Computed values

Crystal; Space group; Case; Method; Remark; Result
SrAgLiGe₂ (strontium silver lithium germanide); I-4m2; -; r²SCAN; -; atomic volume 21.2 Å³ per atom
MnPdIrO₆ (manganese palladium iridium oxide); P-31c; -; r²SCAN+U; -; formation energy per atom -1.04 eV per atom
SrLaNbVO₆; Pc; -; r²SCAN+U; -; formation energy per atom -3.25 eV per atom
Ca3ZnN2O; P4/mmm; -; GGA-PBEsol; doubtful; static k value 16.5
MgBe₂S₃ (magnesium beryllium sulfide); Cc; substitutional Li impurity at the Be site, 4a site at (0.5, 0.24, 0.99); r²SCAN with HSE06 band edges; further charges may be stable; emission linewidth at 300 K for electron capture by the 0 charge state 0.45 eV
MgTe; R-3m; at 300 K; r²SCAN+rVV10; -; "median free path ℓ of the phonons that carry heat 64 nm; median group velocity vg of the heat carriers 1.7 km/s; median lifetime of heat-carrying phonons 30 ps"
Mo₆GeSi; Pm-3; -; r²SCAN; -; "σ_abs/V for a small spherical nanoparticle in water at λ = 400–700 nm 8.4 μm²/μm³; σ_abs/V for a small spherical nanoparticle in water at λ = 700–1350 nm 4.3 μm²/μm³"
K₂PbPuS₄ (potassium lead plutonium sulfide); P2/m; -; r²SCAN+rVV10 shifted to the HSE06 gap; -; "long-wavelength refractive index 2.51; electronic dielectric constant 6.29; refractive index at 589 nm 2.49; birefringence in the long-wavelength limit 0.398; birefringence Δn at 589 nm 0.395; threshold energy for direct absorption of 1 per micrometer 1.37 eV"
LaNi4Al6; P-6m2; -; r²SCAN; -; ρ × λ (worst axis) 20.2 ×10⁻¹⁶ Ω m²
Ga4Al2N4SbP; Cm; +3% biaxial strain in the (100) plane; GGA-PBEsol; without LO-TO splitting; highest-frequency Γ mode without LO–TO splitting 592 cm⁻¹
intermetallic Cu₆Au₅Zn; Immm; -; r²SCAN; -; "mean Bader effective charge QB of Cu 0.29 e; mean Bader effective charge QB of Au -0.44 e; mean Bader effective charge QB of Zn 0.46 e"
LaAmS₃ (lanthanum americium sulfide); Pnma; -; r²SCAN; -; "magnitude of the Am spin magnetic moment with spin-orbit coupling 5.66 Bohr magnetons; net spin moment μS from a spin-orbit calculation 5.84 μB per formula unit"
C₆H₈N₁₀O₁₀; P-1; -; r²SCAN+rVV10; -; formation energy per atom -0.23 eV per atom
Ti₂NbAuN (titanium niobium gold nitride); P4/mmm; -; r²SCAN; -; "ρ × λ (worst axis) 27.6 ×10⁻¹⁶ Ω m²; transport spin polarization -16 %"
intermetallic InGaBi; P2₁/m; -; r²SCAN+rVV10; -; "In-5s N(EF) per eV per In atom 0.097; In-5p N(EF) per eV per In atom 0.30; Ga-4s N(EF) per eV per Ga atom 0.087; Ga-4p N(EF) per eV per Ga atom 0.31; Bi-6s N(EF) per eV per Bi atom 0.041; Bi-6p N(EF) per eV per Bi atom 0.39"
CaTi(SO₄)₃; R3c; n-type conduction; HSE06 + SOC; The electrons are so heavy that they may hop rather than move in bands, which the calculation assumes; "thermoelectric power at 600 K and a carrier density of 1e+18 cm⁻³ -786 uV/K; thermoelectric power at 600 K and a carrier density of 1e+19 cm⁻³ -588 uV/K; thermoelectric power at 600 K and a carrier density of 1e+20 cm⁻³ -389 uV/K; thermoelectric power at 600 K and a carrier density of 1e+21 cm⁻³ -188 uV/K"
CsAg₂PS₄; I222; -; r²SCAN+rVV10 shifted to the HSE06 gap; -; "computed optical absorption onset relative to Eg 1.03 eV; threshold energy for direct absorption of 10 per micrometer 3.97 eV; linear absorption coefficient (direct transitions, 589 nm) 0.00 per μm; ideal solar cell efficiency for a 0.5 μm thick absorber with direct absorption only 2.7 %"
C; Fd-3m; Pd substitutional; r²SCAN with HSE06 band edges; -; "ZPL position for electron capture by a center of charge +1 2.83 eV; structural relaxation energy after a defect of charge +1 captures an electron 0.32 eV; mean phonon energy Eph for capture of an electron by the +1 charge state 91 meV; S (Huang–Rhys, lower bound) for e⁻ capture at q = +1 3.5; classical activation energy for non-radiative electron capture by a centre of charge +1 5.00 eV; Eem (radiative e⁻ capture, initial charge +1) 2.51 eV"
Sc(HCO₂)₃; R-3c; -; r²SCAN+rVV10; without LO-TO splitting; highest-frequency Γ mode without LO–TO splitting 3060 cm⁻¹
Sc₆Te₃SeS₂; C2/m; -; r²SCAN; -; "imaginary part of the interband dielectric function at 0.5 eV 37; imaginary part of the interband dielectric function at 0.75 eV 27; imaginary part of the interband dielectric function at 1 eV 16; imaginary part of the interband dielectric function at 1.25 eV 11; imaginary part of the interband dielectric function at 1.5 eV 12; imaginary part of the interband dielectric function at 2 eV 12"
Fm-3m LiF(100) on Fd-3m Ge(110), fit 2; -; -; r²SCAN+rVV10 with HSE06 band edges; -; "Ev(LiF) - Ev(Ge) -4.86 eV; Ec(LiF) - Ec(Ge) 6.32 eV"
CsAgUS3; Cmcm; -; r²SCAN+rVV10; -; μ_U 1.94 Bohr magnetons
TaNb2Zn; P4mm; -; r²SCAN; -; "absolute value of eQV_zz/h at the zinc nucleus 7.36 MHz; highest Zn NQR frequency 2.21 MHz"
Zr3BN5; P3; -; r²SCAN; -; total magnetic moment per atom 0.00 μB/atom
Ca₂ZrTiSi₂O₁₀; P-1; substitutional Al impurity at the Zr site, growth conditions most conducive to defect formation; r²SCAN with HSE06 band edges; -; defect formation enthalpy with the Fermi energy at midgap 0.70 eV
Sc₂CrS₄ (scandium chromium sulfide); C2/m; -; r²SCAN; -; total magnetic moment per atom 0.57 μB/atom
intermetallic BaPtCu; P-6m2; -; LDA; -; atomic volume 23.1 Å³ per atom
Na₄(BrO₃)(ClO₃)₃; R3; -; r²SCAN + SOC; -; "SOC-induced valence-band spin splitting 2 meV; magnitude of the conduction-band spin splitting 73 meV"
melt-quenched amorphous Fe₅₆B₂₆Cr₁₈; -; -; r²SCAN; a learned potential made the glass; "density (d) 7.016 g cm⁻³; CN_avg 12.085; bond length (mean) 2.447 Å; E_form 0.069 eV per atom"
V2W; Fd-3m; -; r²SCAN; -; "R(450 nm) 61 %; R(550 nm) 64 %; R(633 nm) 59 %; R(650 nm) 57 %"
BiRu₂O₆ (bismuth ruthenium oxide); P-31m; -; r²SCAN; -; "Ru–O nearest-neighbor distance 1.97 Å; Bi–O nearest-neighbor distance 2.35 Å"
(H₃O)Nd(SO₄)₂; P2₁/c; -; r²SCAN+rVV10; -; "effective mass of electrons in the layer plane 3.7 mₑ; electron effective mass mn* (density of states) 6.5 mₑ; NC (300 K) 4.1e+20 per cm³; ΔE to next CB 0.00 eV; effective mass (holes) 16 mₑ; effective mass of holes within the layers 11 mₑ"